Computed values

InGaAsSb (Pmm2) by DFT (PBE) => unit cell volume (4 atoms) 119.4 Å³
Th₄SiGe₃Se₄ (C2/m) by HISS => unit cell volume 571.0 Å³, number of atoms in the cell 24
Co2AuNiAs2 (P-62m) by PET-OMat-S (machine-learned potential) => unit cell volume (18 atoms) 252.4 Å³
CrSn₂O₆ (P2₁2₁2) by r2SCAN+U+rVV10 => unit cell volume 797.0 Å³, number of formula units Z 8
CsSnBr₃ (R3̄m) by vdW-DF-C09 => unit cell volume (hexagonal axes, Z = 3) 563.0 Å³
C₉H₇Sb₃ (P1̄) by r2SCAN+D3(BJ) => unit cell volume 477.3 Å³, number of atoms in the cell 38
NiTi(BO₃)₂ (R3̄) by r2SCAN+U => unit cell volume (hexagonal axes, Z = 3) 269.1 Å³
CsRbTl₂BrCl₅ (Imm2) by PET-OMat-S+D3(BJ) (machine-learned potential) => unit cell volume (20 atoms) 711.0 Å³, volume per atom 35.55 Å³
GeSiC2 (R3m) by r2SCAN+rVV10 => unit cell volume (hexagonal axes) 180.4 Å³, number of atoms in the cell 12, volume per atom 15.03 Å³
In4AlPAs4 (Imm2) by hybrid DFT (HSE06) => unit cell volume 533.6 Å³, number of formula units Z 2
chalcanthite (CuSO₄·5H₂O) by PBE0 => unit cell volume (Z = 2) 371.7 Å³
V₃CoGaTe₈ (R3m) by DFT (PBEsol) (remark: doubtful: the cell's symmetry or starting geometry may have kept it from a lower structure) => unit cell volume (hexagonal axes, 39 atoms) 939.2 Å³, volume per atom 24.08 Å³
BeZnGe₂As₂P₂ (C2) by DFT (LDA) => unit cell volume 308.0 Å³, number of atoms in the cell 16
CdSnO₃ (C2/m) by MACE-MPA-0 (machine-learned potential) => unit cell volume 281.7 Å³, number of formula units Z 4
CuCN (P6mm) by PET-OMAD-S+D3(BJ) (machine-learned potential) (remark: doubtful: it relaxed to a cell whose proportions differ from the given one's by over 8%) => unit cell volume (3 atoms) 40.22 Å³, volume per atom 13.41 Å³
Mg₉W₁₂(OH)₂S₂₄Br₁₆ (P3) by DFT (r2SCAN) => unit cell volume (65 atoms) 1450 Å³